Compound & Space group & Theory & Result \\
\hline
MnCrP & P-62m & DFT-PBE & largest local moment 2.72 μ_B; saturation magnetization 0.83 T; absolute spin polarisation at the Fermi level 40 %; energetic preference for ferromagnetism over the lowest-lying alternative ordering 82 meV per magnetic atom \\
Cr3FeS6 & P-1 & DFT-r2SCAN & largest local moment 3.46 μ_B; saturation magnetization 0.26 T; energetic preference for ferromagnetism over the lowest-lying alternative ordering -101 meV per magnetic atom \\
Ga3Sc5 & I4/mcm & DFT-r2SCAN & largest local moment 0.13 μ_B; saturation magnetization 0.07 T; absolute spin polarisation at the Fermi level 47 %; energetic preference for ferromagnetism over the lowest-lying alternative ordering 1 meV per magnetic atom \\
Co2Cs2O5 & R-3m & r²SCAN+U & largest local moment 2.74 μ_B; saturation magnetization 0.00 T; energetic preference for ferromagnetism over the lowest-lying alternative ordering -439 meV per magnetic atom \\
Mn12LaB6 & C2/m & DFT-r2SCAN & largest local moment 2.93 μ_B; saturation magnetization 0.00 T; absolute spin polarisation at the Fermi level 0.0 %; energetic preference for ferromagnetism over the lowest-lying alternative ordering -123 meV per magnetic atom \\
CoAgCl3 & R32 & r²SCAN+rVV10 & largest local moment 2.57 μ_B; saturation magnetization 0.00 T; energetic preference for ferromagnetism over the lowest-lying alternative ordering -23 meV per magnetic atom \\
CaEuPb & Pnma & DFT-r2SCAN & largest local moment 6.98 μ_B; saturation magnetization 0.00 T; absolute spin polarisation at the Fermi level 0.0 %; energetic preference for ferromagnetism over the lowest-lying alternative ordering -1 meV per magnetic atom \\
Mn4AsCl5 & P-1 & r²SCAN+U+rVV10 & largest local moment 4.35 μ_B; energetic preference for ferromagnetism over the lowest-lying alternative ordering -88 meV per magnetic atom \\